Simulation summary

Compound, Space group, Functional, Mass-specific isochoric heat capacity at 298 K [J/(g K)]
triclinic Cr1 F8 In2 Ti1, "P-1, No. 2", r2SCAN+U+rVV10, 0.534